orthorhombic Ga<sub>2</sub>LaP<sub>3</sub> (Pmm2, orthorhombic), no spin / r2SCAN+rVV10 / enthalpy of formation -0.88 eV per atom
CsCl-type AgLa (Pm-3m, cubic) / r2SCAN / enthalpy of formation -0.26 eV per atom
orthorhombic O<sub>12</sub>P<sub>4</sub>Sn(001) slab (Pbcn, orthorhombic), terminated by O (out of 3 O) over O, O, a half-occupied layer of P, P, O, 2 O (out of 3 O) and Sn, from the bulk band edges / HSE06 / surface electron affinity 6.74 eV
tetragonal AgCuTi<sub>4</sub> (P4/mmm, tetragonal) / MACE-MPA-0 (machine-learned potential) / lowest optical-branch frequency at the BZ center (negative for an imaginary mode) 79.14 cm-1
Ca6Si2O (P21/c) / r2SCAN / enthalpy of formation -1.02 eV per atom
Hg2P2O7·2H2O (P-1), Ag on Hg's site, site 2i at 0.19 0.23 0.02, in equilibrium with the phases into which the crystal would decompose / r2SCAN with HSE06 band edges / ΔE<sub>f</sub>(q = +1) with the Fermi energy at the VBM 0.19 eV / ΔE<sub>f</sub>(q = 0) with the Fermi energy at the VBM 0.88 eV / ΔE<sub>f</sub>(q = -1) with the Fermi energy at the VBM 2.81 eV
monoclinic CaCrO<sub>8</sub>P<sub>2</sub>(11-2) slab (C2/m, monoclinic), terminated by O over O / r2SCAN / surface formation energy 0.75 J/m^2
monoclinic Ca<sub>3</sub>LaNi<sub>2</sub> (C2/m, monoclinic) / r2SCAN / modulus of elasticity in shear 13 GPa / elastic modulus 34 GPa